{"formula": "Sc3Pd4Ga", "sg": "P4/mmm", "xc": "r2SCAN meta-GGA", "elastic stiffness constant C11 [GPa]": 187, "elastic stiffness constant C12 [GPa]": 82.6, "elastic stiffness constant C13 [GPa]": 115, "elastic stiffness constant C33 [GPa]": 150, "elastic stiffness constant C44 [GPa]": 36.8, "elastic stiffness constant C66 [GPa]": 21.2}
{"formula": "monoclinic CuCs2Cl3", "sg": "C2/c, #15", "xc": "r2SCAN+rVV10", "electron band mass [mₑ]": 0.43}
{"formula": "tetragonal InIr2Nb2(100)", "sg": "P4/mbm, #127", "case": "film thickness 11.5 Å", "xc": "r2SCAN+D3(BJ)-ATM", "DOS near E_F (about ±0.2 eV) [states/eV per atom]": 0.725}
{"formula": "hexagonal MoNbLiB6", "sg": "P63/mmc, #194", "xc": "r2SCAN meta-GGA", "formation enthalpy [eV/atom]": -0.60}
{"formula": "tetragonal CuNaTe", "sg": "P4/nmm, #129", "case": "holes", "xc": "HSE06 + spin-orbit coupling", "maximum S²σ/τ at 300 K for abs(S) ≥ 100 μV/K [×10¹⁰ W/(m K² s)]": 4.6, "maximum S²σ/τ at 600 K for abs(S) ≥ 100 μV/K [×10¹⁰ W/(m K² s)]": 23}
{"formula": "triclinic C22H18CuEr2N2O18", "sg": "P-1, #2", "xc": "r2SCAN+rVV10", "closest Er–O contact distance [Å]": 2.21}
{"formula": "Hf3S3Se2Te", "sg": "P3m1", "case": "Bi substituting for Te, 1 in 4", "xc": "r2SCAN meta-GGA", "DOS near E_F (about ±0.4 eV) [states/eV per atom]": 0.189}
{"formula": "orthorhombic SnAl3Y4", "sg": "Pmm2, #25", "xc": "r2SCAN meta-GGA", "shear elastic modulus [GPa]": 41.8, "Young's modulus E [GPa]": 104, "lateral contraction ratio ν": 0.24, "mass density [g cm⁻³]": 4.43, "inverse volume compressibility [GPa]": 66.9, "universal anisotropic index": 0.69}
{"formula": "CaAuSn2", "sg": "Cmcm", "case": "119Sn Mössbauer spectrum", "xc": "r2SCAN meta-GGA", "Sn Mössbauer isomer shift with respect to CaSnO3 or SnO2 [mm/s]": 2.33, "Sn Mössbauer ΔE_Q [mm/s]": -1.07, "EFG tensor eigenvalue V_zz for Sn [×10²¹ V/m²]": 12.0, "η of the EFG at Sn": 0.70}
{"formula": "hexagonal TcVSi", "sg": "P-62m, #189", "xc": "r2SCAN meta-GGA", "shear elastic modulus [GPa]": 112, "Young's modulus E [GPa]": 289}
{"formula": "LaAs2", "sg": "P21/c", "case": "(12-1) surface, ending in La over LaAs3", "xc": "r2SCAN+rVV10", "directionally averaged tensile surface stress [N/m]": 0.9}
{"formula": "trigonal Ge2Sb2Te5", "xc": "r2SCAN + spin-orbit coupling", "remark": "The undoped crystal's own electrons and holes change the coefficient by 10 μV/K or more up to 10¹⁹ per cm³ at 300 K, up to 10²⁰ at 600 K and up to 10²⁰ at 900 K, and the second set's often at heavier doping and lower temperature too. Those values, of which some even have their sign reversed, hang on the gap, and on giving electrons and holes the same relaxation time. r2SCAN usually makes a gap too narrow. HSE06 gives these bands a gap of 0.09 eV", "conductivity-to-relaxation-time ratio (undoped, a direction, 300 K) [×10¹⁸ per Ω m s]": 3.1, "conductivity-to-relaxation-time ratio (undoped, a direction, 600 K) [×10¹⁸ per Ω m s]": 11, "conductivity-to-relaxation-time ratio (undoped, a direction, 900 K) [×10¹⁸ per Ω m s]": 19, "relaxation-time-normalized electrical conductivity of the undoped crystal parallel to the c axis at 300 K [×10¹⁸ per Ω m s]": 1.1, "relaxation-time-normalized electrical conductivity of the undoped crystal parallel to the c axis at 600 K [×10¹⁸ per Ω m s]": 4.3, "relaxation-time-normalized electrical conductivity of the undoped crystal parallel to the c axis at 900 K [×10¹⁸ per Ω m s]": 7.7}
{"formula": "orthorhombic BaP10", "sg": "Cmc21, #36", "xc": "r2SCAN meta-GGA", "elastic stiffness constant C11 [GPa]": 155, "elastic stiffness constant C12 [GPa]": 9.0, "elastic stiffness constant C13 [GPa]": 8.0, "elastic stiffness constant C22 [GPa]": 40.8, "elastic stiffness constant C23 [GPa]": 8.8, "elastic stiffness constant C33 [GPa]": 57.4}
{"formula": "tetragonal Sn5Ru9ReTa3Lu2", "sg": "I-4m2, #119", "xc": "HSE06 hybrid DFT", "HSE06 bulk modulus [GPa]": 224, "shear modulus (HSE06) [GPa]": 131, "E (HSE06) [GPa]": 328}
{"formula": "CaNiCoF6", "sg": "P42nm", "case": "(001) surface, ending in 2 F over Co, from the bulk band edges", "xc": "r2SCAN+U", "surface ionisation energy [eV]": 6.42}
{"formula": "hexagonal Ba4OCl6", "sg": "P63mc, #186", "xc": "r2SCAN+rVV10 and r2SCAN", "conduction-band Fröhlich electron–phonon coupling constant": 3.09, "polaron binding energy E_pol (electron) [meV]": 98, "m*_pol (electron) [mₑ]": 0.97, "effective longitudinal optical phonon frequency [meV]": 30}
{"formula": "monoclinic C12H14N2NiO4", "sg": "C2/c, #15", "xc": "r2SCAN+rVV10", "energy above the ground-state hull [meV per atom]": 146, "atomization energy per atom [eV/atom]": 4.91, "mass density [g cm⁻³]": 1.67}
{"formula": "triclinic PbRb2GeCl6", "sg": "P1, #1", "xc": "r2SCAN+rVV10", "energy above the ground-state hull [meV per atom]": 50, "atomization energy per atom [eV/atom]": 3.31, "mass density [g cm⁻³]": 3.60, "formation energy per atom including spin-orbit coupling [eV/atom]": -1.611}
{"formula": "hexagonal ordered W0.25Mo0.75Se2(0001)", "sg": "P-6m2, #187", "case": "top layer Se, then Mo, Se, Se and W, from the bulk band edges", "xc": "r2SCAN+rVV10", "surface electron affinity (EA) [eV]": 4.17}
{"formula": "Y2ScSi2", "sg": "P4/mbm", "xc": "r2SCAN meta-GGA", "nearest-neighbour Si–Si distance [Å]": 2.47, "closest Sc–Si contact distance [Å]": 2.89, "closest Y–Si contact distance [Å]": 2.98}
{"formula": "monoclinic CrCuO4", "sg": "C2/c, #15", "xc": "r2SCAN and HSE06", "highest polar LO phonon frequency [1/cm]": 1013}
{"formula": "tetragonal LaSrSe2", "sg": "P4/mmm, #123", "xc": "r2SCAN+rVV10", "wavelength of the dip in R(λ) [nm]": 510, "dip reflectivity R_dip [%]": 5}
{"formula": "monoclinic YTeO4F", "sg": "C2/m, #12", "xc": "r2SCAN meta-GGA", "n-type DOS effective mass [mₑ]": 0.76, "N_C (300 K) [per cm³]": 1.7e+19, "energy difference between the first and second conduction bands [eV]": 0.81, "hole mass [mₑ]": 13, "hole DOS effective mass [mₑ]": 20, "effective valence band density of states (300 K) [per cm³]": 2.2e+21}
{"formula": "hexagonal BiZnCs(0001)", "sg": "P-6m2, #187", "xc": "RPBE", "E_surf [J m-2]": 0.21}